{"formula": "tetragonal TiNbMoAl", "sg": "P4mm, tetragonal", "xc": "vdW-DF3-opt1", "cell volume V [Å³]": 64.46, "number of atoms in the cell": 4, "volume per atom [Å³]": 16.12}